C2/c Ta2O5(111) on R-3c Al2O3(01-12) was studied in r2SCAN+rVV10, where its work of separation per unit area equals 1.73 J m⁻², its d_min (film–substrate) equals 1.81 angstrom and its dipole-induced potential shift at the interface equals 0.497 eV.

Within r²SCAN, a neutral N vacancy in Hf2GaN (P63/mmc) is found to have a change in total supercell magnetisation on introducing a vacancy of 0.00 μB.

Within rMS-RPBEl, B4CCl6O (R3m) (remark: doubtful) is found to have a directionally averaged hole effective mass (harmonic mean) of 4.869 m₀.

Within r2SCAN+U, Co2O3 (cobalt sesquioxide) (Pbcn) is found to have a single-crystal elastic constant C11 of 546 GPa, a single-crystal elastic constant C12 of 129 GPa, a single-crystal elastic constant C13 of 121 GPa, a single-crystal elastic constant C22 of 524 GPa, a single-crystal elastic constant C23 of 203 GPa and a single-crystal elastic constant C33 of 542 GPa.